With HSE06, we obtain for trigonal RbScVBr6 (P-31c, no. 163) a highest V on-site moment magnitude within atom-centered spheres of 2.59 μ_B.
Calculations on tetragonal Pd9BiSb2 (P4/mmm, no. 123) with r²SCAN yield an energy width ΔE of the hyperbolic window of 0.00 eV and an average imaginary part of the interband relative permittivity (800–2500 nm) of 24.
With HSE06+D3, we obtain for stannite CuZn2InSe4 a volume of 22.9 Å³ per atom.
With r²SCANh, we obtain for BaTaNbO6 (P-1) (remark: without LO-TO splitting) an ω_max(Γ) of 792 1/cm.
With HSE06, we obtain for BaMgPtO3 (C2/m) a volume of 14.8 Å³ per atom.
With HSE06, we obtain for HfO2 (Pa-3) a calculated Eg of 5.55 eV. Measurements on HfO2 (phase not stated) find a band gap of 5.68 eV.
With r²SCAN + SOC, we obtain for n-type conduction in alpha-SmB3O6 a thermoelectric power (TEP) at 600 K with doping of 1e+18 per cubic centimetre of -768 uV/K, a thermoelectric power (TEP) at 600 K with doping of 1e+19 per cubic centimetre of -570 uV/K, a thermoelectric power (TEP) at 600 K with doping of 1e+20 per cubic centimetre of -372 uV/K and a thermoelectric power (TEP) at 600 K with doping of 1e+21 per cubic centimetre of -174 uV/K.
With r²SCAN, we obtain for AuGaCr4S8 (F-43m) a magnetic moment of 0.00 μB/atom.
With PBEsol, we obtain for tetragonal NbCuIn2 (P4/mmm, no. 123) (remark: without LO-TO splitting) an ω_max(Γ) of 230 1/cm.
With Boltzmann transport with scattering in proportion to the density of states (r²SCAN's bands fitted to HSE06's, with spin-orbit coupling), we obtain for tetragonal Cu2HgSnTe4 (I-4, no. 82) an undoped Seebeck coefficient at 300 K (scattering rate proportional to the DOS) of -267 uV/K, a thermopower at 300 K for electron doping of 10²⁰ cm⁻³ in the DOS scattering model of -19 uV/K and a Seebeck coefficient at 300 K and a hole concentration of 10²⁰ cm⁻³ (scattering rate proportional to the DOS) of 42 uV/K.
Calculations on hexagonal AuCr2HS4 (P-6m2, no. 187) with r²SCAN yield a Néel temperature of 107 K, a magnetic ordering temperature in the mean-field approximation of 179 K, a Curie-Weiss temperature θCW of 81 K, a bandwidth of spin-wave excitations of 47 meV, a maximum magnon velocity of 7.5 km s⁻¹ and a slowest magnon speed of 2.3 km s⁻¹.
With r²SCAN+rVV10, we obtain for monoclinic Na2CaNpCl8 (P2/m, no. 10) a Np magnetic moment of 2.86 μ_B.